Simulation summary

1. Cd₁₆S₇Se₁₆TeZn₈ [Pm]: HSEsol volume of the unit cell 1205 Å³, number of formula units Z 1
2. Al₂O₅Sn [Cmcm]: HSE06 volume of the unit cell 348.8 Å³, number of formula units Z 4, volume per atom 10.90 Å³
3. CaIrO3-type Al2O3 [Cmcm]: r2SCAN volume of the unit cell 162.9 Å³, number of formula units Z 4
4. La₄O₃STe₂ [C222]: PBEsol volume of the unit cell 470.1 Å³, number of atoms in the cell 20
5. Cr₃Fe [Cmcm]: MEAM (force field) volume of the unit cell 190.4 Å³, number of formula units Z 4
6. BIn₂Pd₆ [P6₃mc]: PBEsol volume of the unit cell (Z = 2) 267.1 Å³
7. zirconium oxysulfide [P2₁3]: rev-vdW-DF2 volume of the unit cell (Z = 4) 186.5 Å³
8. ferroelectric LiTaO3 [R3c]: MACE-MPA-0+D3(BJ) (machine-learned potential) volume of the unit cell (hexagonal axes, 30 atoms) 317.2 Å³, volume per atom 10.57 Å³
9. PbNpBr6 [R-3]: r2SCAN+rVV10 volume of the unit cell (hexagonal axes) 822.2 Å³, number of formula units Z 3
10. Al₂Se₄Sn [Cccm]: PBEsol volume of the unit cell 694.4 Å³, number of formula units Z 4, volume per atom 24.80 Å³
11. tin monophosphide [P2/m]: r2SCAN+rVV10 volume of the unit cell 202.9 Å³, number of formula units Z 4, volume per atom 25.36 Å³
12. In₂Ni₃Te₂ [R-3m]: SevenNet-0 (machine-learned potential) volume of the unit cell (hexagonal axes) 410.1 Å³, number of atoms in the cell 21
13. manganese(II,III) oxide [I4₁/amd]: r2SCAN volume of the unit cell 311.4 Å³, number of atoms in the cell 28
14. AlPtW₆ [Pm-3]: PET-OMAD-S (machine-learned potential) volume of the unit cell 122.8 Å³, number of formula units Z 1
15. HfMg₂O₆Ti [P4mm]: PBEsol volume of the unit cell 128.9 Å³, number of formula units Z 1, volume per atom 12.89 Å³
16. BiSc2NbO8 [Cmmm]: r2SCAN volume of the unit cell 296.9 Å³, number of formula units Z 2, volume per atom 12.37 Å³
17. Cr₂Ir₉Ru [P4/mmm]: r2SCAN volume of the unit cell 166.8 Å³, number of formula units Z 1
18. AlGaIn₂Se₆ [R3]: MACE-MPA-0 (machine-learned potential) volume of the unit cell (hexagonal axes) 725.5 Å³, number of formula units Z 3
19. Hf12In3Bi [P4/mmm]: r2SCAN volume of the unit cell (Z = 1) 347.4 Å³, volume per atom 21.71 Å³
20. As₃PSn₂Zn₂ [C2]: r2SCAN+rVV10 volume of the unit cell 388.3 Å³, number of formula units Z 2
21. potassium hexafluorostannate [P-3m1]: MACE-MPA-0 (machine-learned potential) volume of the unit cell 150.7 Å³, number of formula units Z 1
22. AsGa₃InP₃ [P3m1]: PBEsol volume of the unit cell 176.1 Å³, number of formula units Z 1, volume per atom 22.01 Å³
23. GaIn₃N₄ [P-43m]: revPBE volume of the unit cell 124.2 Å³, number of atoms in the cell 8, volume per atom 15.53 Å³
24. BiCoLa₄Sb [Amm2]: PBEsol volume of the unit cell (14 atoms) 403.5 Å³, volume per atom 28.82 Å³